DFT results

Formula  Symmetry  System  Theory  Result
Ca2AgGaN  P21/m  -  r2SCAN  Ca 3d contribution to N(E_F) in states per eV per Ca atom 0.27; Ag 4d contribution to N(E_F) in states per eV per Ag atom 0.028; Ga 4s contribution to N(E_F) in states per eV per Ga atom 0.051; Ga 4p contribution to N(E_F) in states per eV per Ga atom 0.27; N 2p contribution to N(E_F) in states per eV per N atom 0.10
NaCr3O8  C2/m  at 300 K  r2SCAN+U  phonon frequency at which cumulative κ_lat reaches 50% of the total 71 cm^-1; phonon frequency at which cumulative κ_lat reaches 90% of the total 293 cm^-1
massicot (lead(II) oxide)  -  -  r2SCAN  hole effective mass in the Fröhlich model 7.0 m0; electron effective mass in the Fröhlich model 0.35 m0
trigonal Te  P3121  Se on Te's site, in the growth that favours it most  r2SCAN+rVV10 with HSE06 band edges  defect formation energy of the 0 charge state for E_F at the valence band edge 0.04 eV; defect formation energy of the -1 charge state for E_F at the valence band edge 1.02 eV